DFT results

ferroelectric lithium niobate in R3c by DFT-LDA => cell volume V (hexagonal axes) 305.0 Å³, number of atoms in the cell 30
Cd4PbS5 in I4/mmm by AM05 => cell volume V (20 atoms) 422.1 Å³, volume per atom 21.10 Å³
ZnCdS2 in P3m1 by PBEsol+D3 => cell volume V 260.5 Å³, number of formula units Z 3
half-Heusler SnCuMg by r2SCAN meta-GGA => cell volume V 235.4 Å³, number of formula units Z 4, volume per atom 19.62 Å³